## La2Ta3O8S2 [Pnnm], F substitutional on O (F_{O}), site 8h at 0.21 0.72 0.25
r2SCAN with HSE06 band edges results
remark: further charges may be stable
number of unpaired electrons (q = +1): 0.00
number of unpaired electrons (q = 0): 1

## Cs3Li2PbF9 [P-3m1]
r2SCAN shifted to the HSE06 gap results
absorption threshold for vertical transitions at α = 1 μm⁻¹: 4.97 eV
calculated absorption onset energy minus bandgap: 0.42 eV
absorption threshold for vertical transitions at α = 10 μm⁻¹: 6.43 eV
direct contribution to the absorption coefficient at 589 nm: 0.00 per μm
ideal solar cell efficiency for a 0.5 μm thick absorber with direct absorption only: 0.0 %